Computed values

At the r2SCAN level, Cr2GaGe (space group Cmmm) shows a magnetization M of 0.06 μB per atom.